Computed values

NiPtMo2Si2 (No. 216)
functional: DFT-PBEsol
unit cell volume: 1476 Å³
number of formula units Z: 16

α-GaHO2 (Pnma)
functional: DFT-PBE
unit cell volume: 136.8 Å³
number of atoms in the cell: 16
volume per atom: 8.553 Å³

SnAu8 (No. 139)
functional: r2SCAN+rVV10
unit cell volume (18 atoms): 320.1 Å³

Co3Se4 (C2/m)
functional: r2SCAN+rVV10
unit cell volume (14 atoms): 232.0 Å³

Ni2YbSi2 (No. 139)
functional: N12
unit cell volume (Z = 2): 142.3 Å³

Cs2Os2O11P2 (No. 155)
functional: DFT-HSE06
unit cell volume (hexagonal axes): 822.1 Å³
number of formula units Z: 3

3R-tungsten disulfide
functional: r2SCAN+rVV10
unit cell volume (hexagonal axes): 162.5 Å³
number of atoms in the cell: 9

Ti3ScK4Te8 (No. 166)
functional: DFT-r2SCAN
unit cell volume (hexagonal axes): 1500 Å³
number of formula units Z: 3

FeMoTi2 (No. 10)
functional: DFT-PBE
unit cell volume: 58.24 Å³
number of formula units Z: 1

Be4MgSe4S (No. 160)
functional: r2SCAN+rVV10
unit cell volume (hexagonal axes, Z = 3): 543.3 Å³

zinc-blende HgSe (F-43m)
functional: OFR2
unit cell volume (8 atoms): 231.6 Å³

ZrSc2MgO6 (No. 123)
functional: DFT-PBEsol
unit cell volume: 120.6 Å³
number of atoms in the cell: 10

Ge3Si (No. 156)
functional: DFT-r2SCAN
unit cell volume (4 atoms): 88.12 Å³

RuMo2W (No. 225)
functional: DFT-r2SCAN
unit cell volume (16 atoms): 245.5 Å³

ferric oxide (No. 167)
functional: MACE-MPA-0 (machine-learned potential)
unit cell volume (hexagonal axes): 327.2 Å³
number of formula units Z: 6

NaAgPtH4 (I-4m2)
functional: DFT-r2SCAN
unit cell volume (Z = 2): 162.2 Å³

IrRuLaP2 (No. 119)
functional: SCAN+rVV10
unit cell volume: 175.9 Å³
number of atoms in the cell: 10

Ti2HfCN2 (No. 156)
functional: DFT-PBEsol
unit cell volume (6 atoms): 61.57 Å³

Zr4N5 (No. 12)
functional: DFT-r2SCAN
unit cell volume: 237.8 Å³
number of formula units Z: 2
volume per atom: 13.21 Å³

Ta4Cu2O11 (No. 15)
functional: DFT-r2SCAN
unit cell volume (Z = 4): 833.7 Å³
volume per atom: 12.26 Å³

Co2Al3 (P-3m1)
functional: DFT-r2SCAN
unit cell volume (Z = 1): 66.58 Å³

CaYPt4In2 (P-6m2)
functional: DFT-PBEsol
unit cell volume: 158.6 Å³
number of formula units Z: 1

Co20Mn3P6 (No. 225)
functional: DFT-PBE
unit cell volume: 1321 Å³
number of formula units Z: 4

gadolinium oxynitrate (No. 39)
functional: DFT-HSE06
unit cell volume (Z = 4): 347.5 Å³
volume per atom: 14.48 Å³